First-principles data

thallium vanadium sulfide (space group I-43m, #217)
functional: SCAN
unit cell volume: 433.0 Å³
number of atoms in the cell: 16
volume per atom: 27.06 Å³

sodium lanthanum sulfide (space group P4/mmm, #123)
functional: HSE06
unit-cell volume (4 atoms): 99.00 Å³

lithium gallate (space group I41/amd, #141)
functional: r²SCAN+rVV10
cell volume (16 atoms): 137.4 Å³

MgLaGeI (space group R-3m, #166)
functional: rev-vdW-DF2
unit cell volume (hexagonal axes, Z = 6): 751.8 Å³

titanium(III) oxide (space group Cc, #9)
functional: r²SCAN+U
unit cell volume (40 atoms): 452.8 Å³

Be2SiGeAs2P2 (space group P1, #1)
functional: PBE
volume of the unit cell (16 atoms): 297.6 Å³

Mn3CuNaSe4 (space group Pmn21, #31)
functional: r2SCAN
cell volume V (Z = 2): 428.4 Å³

platinum (space group I4/mmm, #139)
functional: HSE06
unit-cell volume: 30.61 Å³
number of atoms in the cell: 2

MoSe2Cl12 (space group Fdd2)
functional: r²SCAN+U+rVV10
volume of the unit cell: 3067 Å³
number of formula units Z: 8
volume per atom: 25.56 Å³

ZnCdCu2O4 (space group P4/mmm, #123)
functional: PBEsol
unit cell volume: 82.90 Å³
number of formula units Z: 1

wulfenite (PbMoO4) (space group I41/a)
functional: PET-OMat-S (machine-learned potential)
cell volume V: 372.3 Å³
number of atoms in the cell: 24

magnesium metastannate (space group P4mm, #99)
functional: PET-OMAD-S+D3(BJ) (machine-learned potential)
volume of the conventional unit cell (Z = 1): 67.06 Å³
volume per atom: 13.41 Å³

Ga2Nb4GeC (space group P-3m1, #164)
functional: r2SCAN
unit cell volume: 126.4 Å³
number of atoms in the cell: 8

Ru3Sc2Ta (space group P4/mmm, #123)
functional: HSE06
volume of the unit cell: 96.16 Å³
number of formula units Z: 1

AlAgSiTe4 (space group I-4, #82)
functional: HSE06
conventional cell volume: 435.5 Å³
number of formula units Z: 2

Si3GeO8 (space group Pmmm, #47)
functional: rigid-ion Morse (force field)
volume of the conventional unit cell (12 atoms): 103.4 Å³

delafossite AgInO2 (space group R-3m)
functional: PET-OMat-S (machine-learned potential)
unit cell volume (hexagonal axes): 184.6 Å³
number of formula units Z: 3

FrCsNaSb (space group P-3m1)
functional: HSE06
cell volume: 383.2 Å³
number of atoms in the cell: 8

cesium tetrachloroaluminate (space group Pnma, #62)
functional: r2SCAN
volume of the unit cell (Z = 4): 786.7 Å³
volume per atom: 32.78 Å³

CaSrBrCl3 (space group R3m, #160)
functional: MACE-MPA-0 (machine-learned potential)
cell volume V (hexagonal axes): 518.0 Å³
number of formula units Z: 3
volume per atom: 28.78 Å³

YCsTe3O8 (space group R-3, #148)
functional: BLYP
unit cell volume (hexagonal axes, 78 atoms): 1509 Å³

Rb2Cs2Se (space group P-42m, #111)
functional: PBEsol
volume of the conventional unit cell: 625.8 Å³
number of atoms in the cell: 10

SrRhGa11 (space group C2/m)
functional: r2SCAN
unit-cell volume (26 atoms): 481.3 Å³
volume per atom: 18.51 Å³

NbFe4Zn (space group F-43m)
functional: r2SCAN
conventional cell volume: 308.9 Å³
number of formula units Z: 4
volume per atom: 12.87 Å³